Calculated properties

orthorhombic yttrium orthocobaltite
functional: r2SCAN
magnetic moment per formula unit: 0.00 μB

chromium nitride Cr3N2 (R-3m)
functional: HSE06
remark: another spin order may be lower
magnetic moment per formula unit: 8.68 μB